r²SCAN shifted to the HSE06 gap predicts that monoclinic BaBON [P2_1/c] has a 589 nm refractive index along an indicatrix axis inclined at 45° to a of 1.91, a refractive index along the b axis at 589 nm of 1.98 and a refractive index at 17° from [001] at a wavelength of 589 nm of 1.98.
r²SCAN+rVV10 shifted to the HSE06 gap predicts that C10H18O2 [P21] has a refractive index along the c axis at 589 nm of 1.58, a refractive index along the b axis at 589 nm of 1.61 and an a-axis refractive index at 589 nm of 1.63.
r²SCAN+rVV10 shifted to the HSE06 gap gives monoclinic Y2TmRb3Se6 [C2/m] a refractive index at 589 nm normal to the ab plane of 2.30, a refractive index along the b axis at 589 nm of 2.43 and an a-axis refractive index at 589 nm of 2.43.
r²SCAN+rVV10 shifted to the HSE06 gap gives tetragonal TlCs4SbCl12 [I4_1/amd] a refractive index at 589 nm (E ⊥ c) of 1.93 and a refractive index along the c axis at 589 nm of 1.92.